Computed values

rock-salt SrS (Fm-3m) / r2SCAN+rVV10 and r2SCAN / Raman scattering efficiency of the most intense mode: 0 ×10⁻⁹ per cm per sr / Raman scattering efficiency dS/dΩ summed over all modes: 0 ×10⁻⁹ per cm per sr / directionally averaged high-frequency permittivity: 4.30 [experiment: electronic permittivity 4.36 (rock-salt)]